With DFT (r2SCAN), we obtain for orthorhombic pentalithium aluminate (Li₅AlO₄) (Pmmn) a vibrational entropy (50 K) of 2 J/(mol K), a vibrational entropy (100 K) of 16 J/(mol K), a vibrational entropy (200 K) of 70 J/(mol K), a vibrational entropy (298 K) of 129 J/(mol K), a vibrational entropy (600 K) of 270 J/(mol K) and a vibrational entropy (1000 K) of 389 J/(mol K).